TaHf2MoCo2 (Fmm2)
functional: DFT (r2SCAN)
volume of the unit cell (Z = 4): 379.2 Å³

tetragonal Li$_{4}$Ba$_{4}$Bi$_{3}$Sb (I4mm)
functional: SevenNet-0 (machine-learned potential)
volume of the unit cell (24 atoms): 770.6 Å³

BaCaS2 (P63/mmc)
functional: HISS
volume of the unit cell: 218.8 Å³
number of formula units Z: 2
volume per atom: 27.35 Å³

TaReSi4 (P-1)
functional: DFT-PBE
volume of the unit cell: 83.31 Å³
number of formula units Z: 1

orthorhombic K$_{2}$AgNbS$_{4}$ (Fddd)
functional: DFT (r2SCAN)
volume of the unit cell: 1790 Å³
number of formula units Z: 8

orthorhombic MoGa$_{4}$ (Immm)
functional: DFT-PBEsol
volume of the unit cell: 168.5 Å³
number of formula units Z: 2
volume per atom: 16.85 Å³

orthorhombic MgCdTe$_{2}$ (Pmc2$_{1}$)
functional: DFT (LDA)
volume of the unit cell (8 atoms): 267.0 Å³

chalcopyrite BeSiAs$_{2}$
functional: DFT (r2SCAN)
volume of the unit cell (16 atoms): 302.9 Å³

tetragonal CaLa$_{2}$Te$_{4}$ (I$\bar{4}$2d)
functional: r2SCAN+rVV10
volume of the unit cell: 896.8 Å³
number of formula units Z: 4

Ba2SeH2 (I4/mmm)
functional: PET-MAD-S 1.6+D3(BJ) (machine-learned potential)
volume of the unit cell: 236.9 Å³
number of atoms in the cell: 10
volume per atom: 23.69 Å³

orthorhombic Cs$_{4}$AgBr$_{3}$ (Cmmm)
functional: MACE-MPA-0 (machine-learned potential)
volume of the unit cell (16 atoms): 827.7 Å³

SrPd2As2 (I4/mmm)
functional: DFT-PBEsol
volume of the unit cell (Z = 2): 194.4 Å³
volume per atom: 19.44 Å³